BaOsH9 (P63/mmc, no. 194) by DFT (r2SCAN) -> perceptual lightness L* 53, color coordinate a* -1, CIELAB b* 6, chroma C* 6